Calculated properties

formula & space group & system & theory & remark & E_form (EF at midgap) [eV] \\
\hline
rhombohedral Cl6 Cs2 Li1 Sc1 & R-3m, no. 166 & Cs vacancy (VCs), Wyckoff 6c, x = 0, y = 0, z = 0.29, in the chemical potential limit that most favors the defect & r²SCAN+rVV10 with HSE06 band edges & further charges may be stable & 0.44 \\